First-principles data

According to PBEsol, CoNiSi2 in P2_1 has a unit-cell volume (Z = 2) of 86.29 Å³ and a volume per atom of 10.79 Å³.
At the r2SCAN+SOC level, TiHg2Cu3 in P-3m1 shows a volume of the unit cell (Z = 1) of 91.19 Å³ and a volume per atom of 15.20 Å³.
At the PBEsol level, YPt5P in P4/mmm shows a volume of the unit cell (Z = 1) of 112.2 Å³.
According to r2SCAN, lithium scandate in Fd-3m has a unit cell volume (Z = 16) of 655.4 Å³ and a volume per atom of 10.24 Å³.
According to r2SCAN+rVV10, Y2ZrNiCu2Al3 in Amm2 has a unit-cell volume (Z = 2) of 319.5 Å³.
According to PBEsol, In4NPAs2 in P-4m2 has a conventional cell volume of 190.3 Å³ and a number of atoms in the cell of 8.
According to SevenNet-l3i5 (machine-learned potential), HfNb3O8 in Pmmm has a cell volume V of 149.1 Å³ and a number of formula units Z of 1.
According to r2SCAN, Al3PBiSb in P3m1 has a cell volume (12 atoms) of 325.2 Å³.
At the PET-OMat-S (machine-learned potential) level, Pu2Co in P-62m (remark: doubtful: it relaxed to a cell whose proportions differ from the given one's by over 8%) shows a conventional cell volume of 183.4 Å³ and a number of formula units Z of 3.
According to rVV10, CS2 in P42/mnm has a unit-cell volume (6 atoms) of 154.7 Å³ and a volume per atom of 25.79 Å³.
At the PBEsol level, hafnium silicate in Cmmm shows a volume of the conventional unit cell of 121.7 Å³, a number of atoms in the cell of 12 and a volume per atom of 10.14 Å³.
According to r2SCAN, ordered TbTe0.5S0.5 in R3m has a cell volume (hexagonal axes, 12 atoms) of 301.1 Å³.